Formula & Space group & Functional & Film's extinction coefficient k at 193 nm & Film's refractive index n at 193 nm \\
\hline
tetragonal CuIn3Sb2Te2 & P-4m2 & r2SCAN+rVV10 with the gap of HSE06, with independent particles & 2.16 & 1.27 \\
triclinic MgPdCl4 & P-1 & r2SCAN with the gap of HSE06, with independent particles & 0.78 & 1.86 \\
NaLiYScSeS3 & R3m & r2SCAN with the gap of HSE06, with independent particles & 1.17 & 2.23 \\